Calculated properties

[SevenNet-0 (machine-learned potential)] Ga1 N1 V6 [R-3]: cell volume V (hexagonal axes, Z = 3) = 306.3 Å³
[r²SCAN+rVV10] In1 Se1 [Pnnm]: cell volume = 210.6 Å³, number of atoms in the cell = 8